1. AlB2-type yttrium diboride: PBEsol unit cell volume (Z = 1) 35.52 Å³